Task: estimate the DFT-r2SCAN result for Mn2WGe [I4/mmm].
Answer: states at Fermi level with spin-orbit coupling 0.46 per eV per atom

Task: estimate the DFT-r2SCAN result for YIrSn2 [Cmcm].
Answer: permittivity at 633 nm (ε1) 2.4 and permittivity at 633 nm (ε2) 21

Q: What does DFT-r2SCAN give for Ag substituting for Au (site 1 of 3) in Ni3Au5 [Cmmm] (1 in 20)?
A: The density of states within about 0.4 eV of the Fermi level is 0.892 states/eV per atom, the spin polarisation near the Fermi level is -62.35 %, the net spin moment of the cell is 6.371 μB and the largest spin moment on one atom is 0.760 μB.

Task: estimate the DFT-r2SCAN result for BaPt4In6 [P-6m2].
Answer: width of hyperbolic range 0.00 eV and mean interband ε2 from 800 to 2500 nm 49

Task: estimate the DFT-r2SCAN result for CaIn2Ga2 [I4/mmm].
Answer: volume 23.7 Å³/atom

Task: estimate the r2SCAN+U result for Ba4CoTi2O10 [Cmce].
Answer: quadrupole coupling size (Ti) 2.89 MHz and highest NQR line (Ti) 0.577 MHz

Q: What does DFT-r2SCAN give for LaPd4Ga2 [P42/mnm]?
A: The nearest neighbours (Pd–Ga) is 2.56 Å and the nearest neighbours (La–Ga) is 3.10 Å.

Q: What does r2SCAN+U give for MnCr2O4 [Fd-3m]?
A: The vibrational free energy (50 K) is 74 meV/atom, the vibrational free energy (100 K) is 73 meV/atom, the vibrational free energy (200 K) is 67 meV/atom, the vibrational free energy (298 K) is 55 meV/atom, the vibrational free energy (600 K) is -18 meV/atom and the vibrational free energy (1000 K) is -169 meV/atom.

Q: What does r2SCAN+SOC give for V2CrZn [P4/mmm]?
A: The orbital moments (spins along c, V) is -0.011 μB and the orbital moments (spins along a, V) is -0.010 μB.

Task: estimate the DFT-r2SCAN result for La2Ru2Cu [Immm].
Answer: interband ε2 (3 eV) 20 and interband ε2 (5 eV) 7.9

Q: What does DFT-r2SCAN give for La2RhIrB2N2 [P-4m2]?
A: The resistivity at 300 K (a) is 18 μΩ cm and the resistivity at 300 K (c) is 21 μΩ cm.

Task: estimate the r2SCAN, of the electrons alone, at long wavelengths result for zinc blende Ge0.5Si0.5.
Answer: birefringence 0.000 and refractive index 3.599

Q: What does r2SCAN+U give for Sr2MnIrO6 [I4/m]?
A: The field gradient Vzz (Sr) is -5.16 ×10²¹ V/m², the field gradient's asymmetry (Sr) is 0.00, the quadrupole coupling size (Sr) is 38.0 MHz, the highest NQR line (Sr) is 6.34 MHz, the field gradient Vzz (Mn) is -1.42 ×10²¹ V/m² and the field gradient's asymmetry (Mn) is 0.00.

Task: estimate the DFT-r2SCAN result for MgAu2F8 [I-4].
Answer: hole mass (in the ab plane) 15 m_e and hole mass (along c) 17 m_e

Task: estimate the DFT-r2SCAN result for La6GeTe3S2 [C2/m] (+2.4% uniaxial strain along [010], other dimensions held).
Answer: mean distance to the nearest neighbour 3.069 Å, shortest distance from La to its first shell of neighbours 2.994 Å and longest distance from La to its first shell of neighbours 3.325 Å

Q: What does r2SCAN+U give for CaNiP2O7 [P-1] (at 600 K)?
A: The lattice thermal conductivity is 2.1 W/(m K), the isotopically pure lattice thermal conductivity is 2.1 W/(m K), the lattice thermal conductivity in 100 nm grains is 1.9 W/(m K), the lattice thermal diffusivity is 0.66 mm²/s, the isochoric heat capacity is 3.17 MJ/(m³ K) and the heat capacity weighted anharmonic linewidth percent of frequency is 4.3.

Q: What does r2SCAN+SOC give for electrons in ZnV2O6 [P-1]?
A: The Seebeck coefficient at 600 K (doping 1e+18 per cm³) is -765 μV/K, the Seebeck coefficient at 600 K (doping 1e+19 per cm³) is -567 μV/K, the Seebeck coefficient at 600 K (doping 1e+20 per cm³) is -369 μV/K and the Seebeck coefficient at 600 K (doping 1e+21 per cm³) is -174 μV/K.

Q: What does SevenNet-0+D3(BJ) (machine-learned potential) give for In2Ga2Se3Te [Cm] (+2% biaxial strain in the (100) plane)?
A: The lowest optical phonon at the zone centre (negative if imaginary) is 21.80 cm⁻¹.

Task: estimate the r2SCAN+SOC result for Ca2Mn2C2N [C2/m].
Answer: orbital moments (spins along [−0.14 0 1], Mn) -0.002 μB

Q: What does DFT-r2SCAN give for Ta4AuC2S [P-6m2]?
A: The elastic constant (C11) is 363 GPa, the elastic constant (C12) is 111 GPa, the elastic constant (C13) is 178 GPa, the elastic constant (C33) is 366 GPa and the elastic constant (C44) is 116 GPa.

Task: estimate the DFT-r2SCAN result for Ag2(PF6)F2 [P-3m1].
Answer: nearest neighbours (P–F) 1.61 Å and nearest neighbours (Ag–F) 2.10 Å

Q: What does DFT-PBEsol give for CoPt4Cd [P4/mmm]?
A: The density of states within about 0.4 eV of the Fermi level is 0.864 states/eV per atom, the spin polarisation near the Fermi level is -25.59 %, the highest zone-centre vibration of the computed cell is 246.1 cm⁻¹ and the largest spin moment on one atom is 1.999 μB.

Task: estimate the r2SCAN+U+rVV10 result for NaAgMnBr6 [P312].
Answer: field gradient Vzz (Mn) 0.23 ×10²¹ V/m², field gradient's asymmetry (Mn) 0.00, quadrupole coupling size (Mn) 1.81 MHz, highest NQR line (Mn) 0.542 MHz, field gradient Vzz (Br) 29.4 ×10²¹ V/m² and field gradient's asymmetry (Br) 0.92

Task: estimate the HSE06 with r2SCAN's spin-orbit shift result for MoS2 on BiOI.
Answer: calculated lower sheet's gap 2.015 eV and calculated upper sheet's gap 2.074 eV

Q: What does r2SCAN+rVV10 give for K3Y3MnS8 [R-3m]?
A: The energy above hull is 82 meV/atom, the cohesive energy is 4.77 eV/atom and the density is 2.98 g/cm³.

Q: What does DFT-r2SCAN give for InHgF3 [Pm-3m]?
A: The electron effective mass is 0.70 m_e.

Q: What does DFT-r2SCAN give for V2RhPd2 [I4/mmm]?
A: The largest spin moment within a sphere is 0.90 μB.

Task: estimate the DFT-r2SCAN result for Rb3AgCu2F9 [P-3m1].
Answer: energy above hull 18 meV/atom, cohesive energy 3.67 eV/atom and density 5.03 g/cm³

Q: What does DFT-r2SCAN give for TaRuAu [I4mm]?
A: The bulk modulus is 225 GPa.

Task: estimate the DFT-r2SCAN result for Ag2ZnAl [Imm2].
Answer: mean Bader basin volume (Ag) 19.0 Å³, mean Bader basin volume (Zn) 14.3 Å³ and mean Bader basin volume (Al) 10.9 Å³

Q: What does r2SCAN+rVV10 with HSE06 band edges give for the bromine self-interstitial in α-TiNBr [Pmmn]?
A: The transition level above valence band (+1/-1) is 1.09 eV and the transition level below conduction band (+1/-1) is 0.51 eV.

Task: estimate the DFT-r2SCAN result for Hf2Zr6Co3Au [C222].
Answer: nearest neighbours (Zr–Co) 2.65 Å, nearest neighbours (Hf–Co) 2.73 Å, nearest neighbours (Co–Au) 2.74 Å and nearest neighbours (Zr–Au) 2.77 Å